{"compound": "GaAlSe3", "space_group": "R-3, no. 148", "method": "DFT (PBEsol)", "unit cell volume (hexagonal axes) [Å³]": 625.2, "number of formula units Z": 6}
{"compound": "Li6NBr3", "space_group": "C2/m, no. 12", "method": "DFT (PBE)", "unit cell volume [Å³]": 379.5, "number of atoms in the cell": 20}
{"compound": "AlIn2Ga2Sb5", "space_group": "P1, no. 1", "method": "DFT (PBEsol)", "unit cell volume [Å³]": 309.8, "number of formula units Z": 1}
{"compound": "ruthenium diboride", "space_group": "Pmmn, no. 59", "method": "rev-vdW-DF2", "unit cell volume [Å³]": 54.21, "number of formula units Z": 2}
{"compound": "BaPbF4", "space_group": "P4/mmm", "method": "r2SCAN+rVV10", "unit cell volume [Å³]": 109.4, "number of formula units Z": 1}
{"compound": "In2NP", "space_group": "P3m1, no. 156", "method": "DFT (PBEsol)", "unit cell volume (Z = 1) [Å³]": 80.48}
{"compound": "NaLi2Bi", "space_group": "Fm-3m", "method": "DFT (PBEsol)", "unit cell volume [Å³]": 331.7, "number of formula units Z": 4}
{"compound": "HfSe", "space_group": "F-43m, no. 216", "method": "MS-PBEl", "unit cell volume (Z = 4) [Å³]": 209.6, "volume per atom [Å³]": 26.20}